Computed values

MEAM (force field) gives CoPd3 (R-3m) (at 15 GPa) a volume of 13.2 Å³/atom.